DFT results

When a (1 0 1)-oriented surface of Fe5Sn7 (I4mm, No. 107) is calculated with RPBE, the adsorption energy of N by RPBE is -0.04 eV.